First-principles data

Within DFT-r2SCAN, CaCu4P2 (P42/mnm) is found to have a percent expansion of the a axis for 1% volume expansion of 0.35 and a linear strain along c (%) per 1% increase in volume of 0.30.
Th3Ge2 (P4/mbm) was studied in DFT-r2SCAN, where its percent expansion of the a axis for 1% volume expansion equals 0.33 and its linear strain along c (%) per 1% increase in volume equals 0.34.
Within DFT-r2SCAN, Zr5AgSb3 (P6_3/mcm) is found to have a percent expansion of the a axis for 1% volume expansion of 0.33 and a linear strain along c (%) per 1% increase in volume of 0.34.
Within DFT-r2SCAN, LiZrSe2 (P-3m1) is found to have a percent expansion of the a axis for 1% volume expansion of 0.28 and a linear strain along c (%) per 1% increase in volume of 0.44.